Simulation summary

Q: What does r²SCAN+rVV10 give for the (10-10) surface plane of Cs3In2Br9 (No. 194) (outermost layer half a layer of Cs, subsurface Br)?
A: The tensile surface stress averaged over directions is 0.0 N/m.

Q: What does r²SCAN and r²SCAN+rVV10 give for CuCdAlTe3 (Cm)?
A: The refractive indices for light polarised (along b) is 2.858, the refractive indices for light polarised (at θ = 54° from z and φ = 0° from x) is 2.914 and the refractive indices for light polarised (at θ = 36° from z and φ = 180° from x) is 2.932.

Task: estimate the r²SCAN+rVV10 result for K3Er2ScSe6 (No. 12).
Answer: formation energy -1.99 eV/atom

Q: What does r²SCAN+rVV10 give for Mn2GeTaSe6 (P3m1)?
A: The calculated band gap is 0.00 eV.

Q: What does r²SCAN+rVV10 give for TlPb8O4Br9 (No. 85)?
A: The electron mass (in the ab plane) is 0.84 m_e and the electron mass (along c) is 0.86 m_e.

Q: What does r2SCAN meta-GGA give for a-Y0.7Hf0.3O1.65 deposited on GaN (remark: a learned potential made the glass)?
A: The insulator density is 6.250 g/cm³ and the insulator's optical permittivity is 3.894.

Task: estimate the r²SCAN+rVV10 result for Co2AuTa4Se12 (C2/m).
Answer: magnetic moment 0.00 μB/atom

Q: What does r2SCAN meta-GGA give for Ca2Pd3AgGe4 (No. 115)?
A: The nearest neighbours (Pd–Ge) is 2.45 Å, the nearest neighbours (Ag–Ge) is 2.57 Å and the nearest neighbours (Ca–Ge) is 3.29 Å.

Task: estimate the r2SCAN meta-GGA result for Y6SnGe2S3 (No. 12).
Answer: volume 24.3 Å³/atom

Task: estimate the r2SCAN meta-GGA result for Sc2O(TeO3)2 (No. 15).
Answer: field gradient Vzz (Sc) 3.43 ×10²¹ V/m², field gradient's asymmetry (Sc) 0.07, quadrupole coupling size (Sc) 18.3 MHz, highest NQR line (Sc) 3.91 MHz, field gradient Vzz (Te) -48.0 ×10²¹ V/m² and field gradient's asymmetry (Te) 0.22

Task: estimate the Stillinger-Weber (force field) result for Cd5SSeTe3 (No. 160).
Answer: volume 30.7 Å³/atom

Q: What does r2SCAN meta-GGA give for LaF3 (lanthanum fluoride) (No. 62)?
A: The magnetic moment is 0.00 μB/atom.

Task: estimate the r²SCAN+rVV10 result for Pm-3m SmRh(110) on Pm-3m FeCo(110).
Answer: work of separation 3.12 J/m², shortest distance across 2.62 Å and contact potential -1.62 eV

Task: estimate the r2SCAN meta-GGA result for HfCoGe2 (No. 129) ((110)-plane biaxial strain: +3%).
Answer: density of states within about 0.2 eV of the Fermi level 0.439 states/eV per atom, energy relative to the unstrained cell 25.18 meV/atom and mean in-plane stress, positive in tension 8.131 GPa

Q: What does rev-vdW-DF2 give for Ta5VPd4 (No. 65) (remark: doubtful: it includes the strain energy of another functional's geometry)?
A: The energy of mixing from Ta3Pd2 and V3Pd2 in the I4/mmm structure is 2.777 meV/atom.

Task: estimate the PET-OMat-S (machine-learned potential) result for NiWSb2 (No. 194) (remark: without LO-TO splitting).
Answer: highest zone-center phonon 209 cm-1

Task: estimate the r²SCAN+rVV10 with HSE06 band edges result for a cubic MgSe(100)/cubic Ge(100) heterostructure.
Answer: valence offset (film less substrate) -1.89 eV and conduction offset (film less substrate) -0.0290 eV

Task: estimate the r2SCAN meta-GGA result for SrPd2SnSb (No. 129).
Answer: states at the Fermi level per eV per atom of its element (Sr 4d) 0.42, states at the Fermi level per eV per atom of its element (Pd 4d) 0.31, states at the Fermi level per eV per atom of its element (Sn 5s) 0.084, states at the Fermi level per eV per atom of its element (Sn 5p) 0.37, states at the Fermi level per eV per atom of its element (Sb 5s) 0.037 and states at the Fermi level per eV per atom of its element (Sb 5p) 0.63

Task: estimate the r²SCAN+rVV10 result for La3PtTe2 (No. 139).
Answer: mean Bader charge (La) 1.55 e, mean Bader charge (Pt) -1.96 e and mean Bader charge (Te) -1.34 e

Q: What does r²SCAN+D3(BJ) give for SrBi2O4 (C2/m) (at 3 GPa)?
A: The longest distance from O to its first shell of neighbours is 2.271 Å and the change in volume is -7.329 %.

Q: What does r²SCAN with HSE06 band edges give for B_{Si} in LaSiBO5 stillwellite (No. 144)?
A: The unpaired electrons (charge +1) is 0.00, the unpaired electrons (charge 0) is 1 and the unpaired electrons (charge -1) is 0.00.

Q: What does r²SCAN, of the electrons alone, at long wavelengths give for Rb2Ti4O9 (rubidium tetratitanate) (No. 12)?
A: The birefringence is 0.271 and the refractive index is 2.026.

Task: estimate the MACE-MPA-0 (machine-learned potential) result for TaNbCo6 (Pmm2) (remark: without LO-TO splitting).
Answer: highest zone-center phonon 243 cm-1

Task: estimate the PBEsol+DMFT at 600 K with a fixed double counting result for TaMn (No. 221).
Answer: magnetic ions' share of the states at the poorer edge of the gap by DMFT, taken as 0 if there is no gap or a wide band sets it 0.00 %